ZnLa6Si2 in Immm; r2SCAN meta-GGA; Drude plasma frequency: 1.52 eV; square root of the mean-square Fermi velocity: 1.94 ×10⁵ m/s; product of electrical resistivity ρ and carrier mean free path λ: 45.1 ×10⁻¹⁶ Ω m²; minimum unscreened plasma frequency: 1.13 eV; maximum Drude plasma frequency: 1.95 eV; electrical resistivity times electron mean free path (ρ·λ) for transport along the best axis: 29.7 ×10⁻¹⁶ Ω m²
NbTi2As2 in P4/mbm; r2SCAN meta-GGA; Drude plasma frequency: 3.58 eV; square root of the mean-square Fermi velocity: 3.71 ×10⁵ m/s; product of electrical resistivity ρ and carrier mean free path λ: 15.7 ×10⁻¹⁶ Ω m²; minimum unscreened plasma frequency: 2.82 eV; maximum Drude plasma frequency: 3.91 eV; electrical resistivity times electron mean free path (ρ·λ) for transport along the best axis: 14.0 ×10⁻¹⁶ Ω m²